Simulation summary

formula & space group & system & method & remark & result \\
\hline
AgIn2PSe2 & I-4m2 & - & HSE06 + SOC & - & Seebeck coefficient at zero doping and T = 600 K -516 μV/K; Seebeck coefficient at zero doping and T = 900 K -341 μV/K \\
BaPt2CuGa4 & R-3m & - & r²SCAN & - & density of states at the Fermi level 0.40 per eV per atom \\
ordered La3GeTe0.5Se1.5 & C2/m, No. 12 & - & r2SCAN+rVV10 & - & L* 60; CIELAB a* 2; CIE b* 0.00; chroma in the CIE L*a*b* colour space 2 \\
PON (phosphorus oxynitride) & Cc, No. 9 & holes & HSE06 + SOC & - & largest ratio of power factor to scattering time at 300 K 11 ×10¹⁰ W/(m K² s); largest ratio of power factor to scattering time at 600 K 32 ×10¹⁰ W/(m K² s); largest ratio of power factor to scattering time at 900 K 49 ×10¹⁰ W/(m K² s) \\
(100) YMg5Rh6 surface & Cmmm, No. 65 & terminated by YMg5Rh6 over YMg5Rh6 & r²SCAN & - & specific surface energy 1.6 J m⁻² \\
C16H12N2O & P1, No. 1 & - & r2SCAN+rVV10 & - & stiffness matrix element C44 4.1 GPa; stiffness matrix element C55 4.8 GPa; stiffness matrix element C66 3.2 GPa; stiffness matrix element C14 0.1 GPa; stiffness matrix element C15 0.0 GPa; stiffness matrix element C16 -1.0 GPa \\
InGaZnO4 (IGZO) & P2/m, No. 10 & (V_{Ga} + N_{O}) complex, chemically ordered alloy & HSE & shallow levels aren't counted & q_min (most negative stable charge) -3 e \\
NaMnAsO4 & I-4, No. 82 & ↑↑↓ spin order & r²SCAN & - & total magnetic moment per atom 0.2 Bohr magnetons per atom \\
Zn0.0625Cd0.9375S0.6875Se0.3125/Mg0.8125Cd0.1875Se heterojunction, strained to InP (001) & - & - & HSE06 + SOC & - & conduction band step from Zn0.0625Cd0.9375S0.6875Se0.3125 to Mg0.8125Cd0.1875Se 0.889 eV; valence band step from Mg0.8125Cd0.1875Se to Zn0.0625Cd0.9375S0.6875Se0.3125 0.294 eV; calculated Eg(Zn0.0625Cd0.9375S0.6875Se0.3125) 1.829 eV; calculated Eg(Cd0.1875Mg0.8125Se) 3.011 eV \\
LaLuO3 (lanthanum lutetium oxide) & Pnma, No. 62 & - & r²SCAN & - & stiffness matrix element C44 73.5 GPa; stiffness matrix element C55 75.6 GPa; stiffness matrix element C66 83.0 GPa \\
anti-ThCr2Si2-type Dy2BiO2 & - & - & r²SCAN & - & real part of the dielectric function at 633 nm 0.24; imaginary permittivity ε″ at 633 nm 0.46 \\
Sr2Nb2O7(010)/Ge(110) heterostructure & - & - & r2SCAN+rVV10 with HSE06 band edges & - & valence band step from Ge to Sr2Nb2O7 -3.97 eV; conduction band step from Ge to Sr2Nb2O7 -0.59 eV \\